Compound  Space group  Theory  Remark  Result
NdTl  P4/mmm  PBE  4f moments left out  net moment 0.00 μB/formula unit
Pb₂TeBr₂  P3̄m1  HSEsol  -  net moment 0.00 μB per formula unit
ScCo5  P6/mmm  PBEsol  -  total magnetic moment 6.77 μB/formula unit
LiTaGa₂  P4/mmm  PBEsol  -  magnetic moment 0.00 μB per formula unit
TmTi₂Pd₉  P4/mmm  r2SCAN  4f moments left out  net moment 0.00 μB per formula unit
W₂O₇  I4̄  r2SCAN  the magnetic order is undecided  net moment 1.00 μB per formula unit
Ti₆Cr₆Ge₃SiSb₂  P31m  r2SCAN  -  net magnetic moment per formula unit 10.83 μB
Si₁₆C₁₅N  Pm  r²SCANh  -  total magnetic moment per formula unit 0.00 μB
Ra₃Pb₂O₃  P4/nmm  r²SCAN+rVV10  -  net magnetic moment 0.00 μB per formula unit
MnFeSi8  Cmmm  v2-sregTM  another spin order may be lower  net magnetic moment 0.90 μB per formula unit
FePt₂Au₃  Cm  r2SCAN  another spin order may be lower  net magnetic moment 3.68 μB per formula unit
LuCuSi  P6₃mc  r2SCAN  -  magnetic moment 0.00 μB/formula unit
K₂(BH₄)H  R3m  PBE  -  net moment 0.00 μB/formula unit
SrSi  I4₁/acd  r2SCAN  -  total magnetic moment 0.00 μB/formula unit
TlCr₃S₅  C2/m  r2SCAN  -  magnetic moment per formula unit 0.00 μB
Cs₂CuCl₄  Pnma  rVV10  in its own antiferromagnetic order  total magnetic moment 0.00 μB/formula unit
TmTiO3Cl  C2/m  r2SCAN  4f moments left out  magnetic moment 0.00 μB/formula unit
HfTiVTe₆  P3m1  PBEsol+SOC  another spin order may be lower  magnetic moment 1.23 μB per formula unit
Ba₂CuS₃  P6̄  PBEsol  -  magnetic moment 0.42 μB per formula unit
Ag₂Cr₂O₇  P1̄  r2SCAN  -  total spin moment 0.00 μB/formula unit
CsRu(CN)₃  P4bm  r²SCAN+rVV10  -  magnetic moment 0.00 μB per formula unit
VW₂B₃  Cmcm  r²SCAN+D4  -  net magnetic moment 0.00 μB per formula unit
Lu₂(NO₂)Cl₅  Cm  rev-vdW-DF2  -  net magnetic moment 0.00 μB/formula unit
RbAsS₂  Cc  r2SCAN  -  net magnetic moment 0.00 μB per formula unit
Zn₂(O₂)F₄  C2/m  r²SCAN+rVV10  -  magnetic moment 0.00 μB per formula unit
Li3Fe2O5  Cc  r²SCAN+U  -  total spin moment per formula unit 1.0 μB
NiGeO₃  R3̄  vdW-DF-cx  other calculations of this phase find no net moment  magnetic moment 2.0 μB per formula unit
α-B₆O  -  r2SCAN  -  total spin moment 0.00 μB per formula unit
LuZrSb  P4/nmm  PBE  -  net moment 0.00 μB/formula unit
La₄Co₅Ir  C2/m  r2SCAN  -  magnetic moment 0.00 μB per formula unit
Lu₂C  P3̄m1  r²SCAN+D4  the magnetic order is undecided  magnetic moment 0.2 μB/formula unit
Cs₅Cr₂S₆  P1  r²SCAN+rVV10  -  net moment 2.00 μB/formula unit